Compound & Space group & Case & Functional & Magnetic moment [Bohr magnetons per atom] \\
\hline
Co$_6$Fe$_3$Al$_2$In & Immm & ε_[100] = -0.75%, uniaxial & PBEsol & 1.25 \\
pyrite-type NiF$_2$ & - & - & r2SCAN+U & 0.00 \\
BaTi$_4$Cu$_2$ & P6$_3$/mmc & - & r2SCAN & 0.00 \\
Sr$_2$GaTaO$_6$ & I4/m & - & r2SCAN & 0.00 \\
Ba$_5$P$_2$ & C2/c & - & r2SCAN+rVV10 & 0.28 \\
AgV2Br8 & C2/m & - & r2SCAN+U+rVV10 & 0.27 \\
MnRuAs$_6$ & C2/m & - & r2SCAN & 0.38 \\
Al2RuVO6 & P63/mmc & - & r2SCAN+U & 0.00 \\
Pb2Fe2OS2F2 & I4/mmm & -3% biaxial strain in the (001) plane & BEEF-vdW & 0.86 \\
CrAu$_8$Al$_2$ & C2/m & - & r2SCAN & 0.39 \\
Na2MnTi2Te6 & C2/m & - & r2SCAN+rVV10 & 0.46 \\
FeInO$_4$ & P2$_1$/c & - & vdW-DF-cx & 0.50 \\